{"compound": "MgCd3Te4", "space_group": "P-43m, no. 215", "method": "r2SCAN", "unit-cell volume [Å³]": 278.8, "number of formula units Z": 1}
{"compound": "TiGa3N4", "space_group": "Pm-3m, no. 221", "method": "GFN1-xTB (tight binding)", "unit cell volume [Å³]": 79.67, "number of atoms in the cell": 8, "volume per atom [Å³]": 9.959}
{"compound": "Am3SbO7", "space_group": "P-1", "method": "r2SCAN", "volume of the unit cell (22 atoms) [Å³]": 314.4}
{"compound": "MgZn2-type ScOs2", "method": "BEEF-vdW", "unit cell volume (12 atoms) [Å³]": 201.8}
{"compound": "Ga2NP", "space_group": "Cm", "method": "PET-OMat-S (machine-learned potential)", "volume of the conventional unit cell (Z = 6) [Å³]": 381.8}
{"compound": "Nb5WGa2", "space_group": "P-4m2", "method": "r2SCAN", "unit cell volume [Å³]": 134.6, "number of formula units Z": 1}
{"compound": "NaMg2NSe", "space_group": "P4/mmm, no. 123", "method": "r²SCANh", "volume of the conventional unit cell [Å³]": 79.65, "number of formula units Z": 1}
{"compound": "Ti2CSb2", "space_group": "P6_3/mmc, no. 194", "method": "PBE", "cell volume V [Å³]": 204.6, "number of formula units Z": 2, "volume per atom [Å³]": 20.46}